Computed values

r²SCAN+U predicts that Fr2TlFeO4 in I-4 has a main component Vzz of the EFG tensor at Tl of 11.6 ×10²¹ V/m², a ηQ(Tl) of 0.00, a main component Vzz of the EFG tensor at Fe of 2.18 ×10²¹ V/m², a ηQ(Fe) of 0.00, a main component Vzz of the EFG tensor at O of 9.72 ×10²¹ V/m² and a ηQ(O) of 0.12. r²SCAN gives monoclinic La3NiSn3 in C2/m a main component Vzz of the EFG tensor at Ni of 1.36 ×10²¹ V/m², a ηQ(Ni) of 0.52, an absolute value of the nuclear quadrupole coupling constant of nickel of 5.32 MHz and a Ni NQR frequency ν_NQR (highest line) of 2.78 MHz. r²SCAN gives tetragonal LaMgZnGe2 in I-4m2 a main component Vzz of the EFG tensor at La of 6.39 ×10²¹ V/m², a ηQ(La) of 0.00, an absolute value of the nuclear quadrupole coupling constant of lanthanum of 31.8 MHz, a La NQR frequency ν_NQR (highest line) of 6.82 MHz, a main component Vzz of the EFG tensor at Mg of -0.51 ×10²¹ V/m² and a ηQ(Mg) of 0.00. r²SCAN+rVV10 gives monoclinic BiAsN in C2/m a main component Vzz of the EFG tensor at Bi of -24.3 ×10²¹ V/m², a ηQ(Bi) of 0.12, an absolute value of the nuclear quadrupole coupling constant of bismuth of 248 MHz, a Bi NQR frequency ν_NQR (highest line) of 41.2 MHz, a main component Vzz of the EFG tensor at As of -1.14 ×10²¹ V/m² and a ηQ(As) of 0.74. r²SCAN+rVV10 predicts that monoclinic BOF in Cm has a main component Vzz of the EFG tensor at B of 2.63 ×10²¹ V/m², a ηQ(B) of 0.39, an absolute value of the nuclear quadrupole coupling constant of boron of 2.58 MHz, a B NQR frequency ν_NQR (highest line) of 1.32 MHz, a main component Vzz of the EFG tensor at O of 9.21 ×10²¹ V/m² and a ηQ(O) of 0.51. r²SCAN+U+rVV10 gives SrAgFe2Cl8 in C2/m a main component Vzz of the EFG tensor at Sr of -3.81 ×10²¹ V/m², a ηQ(Sr) of 0.30, an absolute value of the nuclear quadrupole coupling constant of strontium of 28.1 MHz and a Sr NQR frequency ν_NQR (highest line) of 4.65 MHz. r²SCAN predicts that tetragonal AmOBr in P4/nmm has a main component Vzz of the EFG tensor at O of -1.01 ×10²¹ V/m², a ηQ(O) of 0.00, an absolute value of the nuclear quadrupole coupling constant of oxygen of 0.626 MHz, an O NQR frequency ν_NQR (highest line) of 0.188 MHz, a main component Vzz of the EFG tensor at Br of -6.33 ×10²¹ V/m² and a ηQ(Br) of 0.00. r²SCAN gives trigonal Rb3Na2MgF9 in P-3m1 a main component Vzz of the EFG tensor at Na of -0.27 ×10²¹ V/m², a ηQ(Na) of 0.00, an absolute value of the nuclear quadrupole coupling constant of sodium of 0.671 MHz, a Na NQR frequency ν_NQR (highest line) of 0.336 MHz, a main component Vzz of the EFG tensor at Mg of -0.13 ×10²¹ V/m² and a ηQ(Mg) of 0.00. r²SCAN predicts that tetragonal LaMoPO in P4/nmm has a main component Vzz of the EFG tensor at La of -1.39 ×10²¹ V/m², a ηQ(La) of 0.00, an absolute value of the nuclear quadrupole coupling constant of lanthanum of 6.93 MHz, a La NQR frequency ν_NQR (highest line) of 1.48 MHz, a main component Vzz of the EFG tensor at Mo of 1.03 ×10²¹ V/m² and a ηQ(Mo) of 0.00. r²SCAN predicts that tetragonal Mg5Rh2Ir in I4/mmm has a main component Vzz of the EFG tensor at Rh of 4.89 ×10²¹ V/m² and a ηQ(Rh) of 0.23. r²SCAN predicts that cubic MgPtZn4 in F-43m has a main component Vzz of the EFG tensor at Mg of 0.00 ×10²¹ V/m², a main component Vzz of the EFG tensor at Pt of 0.00 ×10²¹ V/m², a main component Vzz of the EFG tensor at Zn of -2.66 ×10²¹ V/m², a ηQ(Zn) of 0.00, an absolute value of the nuclear quadrupole coupling constant of zinc of 7.86 MHz and a Zn NQR frequency ν_NQR (highest line) of 2.36 MHz. r²SCAN predicts that orthorhombic Rb2Li14Hf3O14 in Immm has a main component Vzz of the EFG tensor at Rb of -5.54 ×10²¹ V/m², a ηQ(Rb) of 0.03, an absolute value of the nuclear quadrupole coupling constant of rubidium of 17.9 MHz and a Rb NQR frequency ν_NQR (highest line) of 8.94 MHz. r²SCAN predicts that hexagonal YSc6Zr2 in P-6m2 has a main component Vzz of the EFG tensor at Y of -5.06 ×10²¹ V/m², a ηQ(Y) of 0.00, a main component Vzz of the EFG tensor at Zr of 9.40 ×10²¹ V/m², a ηQ(Zr) of 0.00, an absolute value of the nuclear quadrupole coupling constant of zirconium of 40.0 MHz and a Zr NQR frequency ν_NQR (highest line) of 12.0 MHz. r²SCAN+rVV10 predicts that monoclinic Y4PI5 in C2/m has a main component Vzz of the EFG tensor at P of -1.16 ×10²¹ V/m² and a ηQ(P) of 0.96. r²SCAN gives YMg4In2 in P42/mnm a main component Vzz of the EFG tensor at Y of -1.66 ×10²¹ V/m², a ηQ(Y) of 0.88, a main component Vzz of the EFG tensor at Mg of 0.68 ×10²¹ V/m², a ηQ(Mg) of 0.61, an absolute value of the nuclear quadrupole coupling constant of magnesium of 3.26 MHz and a Mg NQR frequency ν_NQR (highest line) of 0.921 MHz. r²SCAN predicts that monoclinic NaSeO2Br in P21/m has a main component Vzz of the EFG tensor at Br of 4.07 ×10²¹ V/m², a ηQ(Br) of 0.46, an absolute value of the nuclear quadrupole coupling constant of bromine of 30.4 MHz and a Br NQR frequency ν_NQR (highest line) of 15.7 MHz.